DFT results

| compound | symmetry | system | theory | remark | metalens zone efficiency at 633 nm [%] | n (film, λ = 633 nm) | imaginary refractive index k of the film at 633 nm |
|---|---|---|---|---|---|---|---|
| tetragonal AgBiOTe | P4/nmm | gap: HSE06, wavelength: 633, pitch: 285, height: 316 | an index that was given by hand | with an index that was given by hand | 9.8 | 3.60 | 0.60 |